DFT results

Within OFR2, NiCo2Ge2 [P3m1] is found to have a unit cell volume (5 atoms) of 62.26 Å³.
NiRuAl2 [P4/mmm] was studied in r2SCAN, where its unit cell volume (4 atoms) equals 50.33 Å³.